Computed values

| compound | case | method | cation-site NH₃ adsorption energy [eV] |
|---|---|---|---|
| orthorhombic Gd₂TiO₅ | (1 0 0) facet, on: cation | DFT (r2SCAN) | -1.16 |